Computed values

crystal	space group	method	strongest infrared line [cm-1]	strongest infrared line's intensity [km/mol]	total infrared intensity [km/mol]	highest polar longitudinal frequency [cm-1]
AcOCl (actinium oxychloride)	P4/nmm, tetragonal	r2SCAN	294	1054	1650	512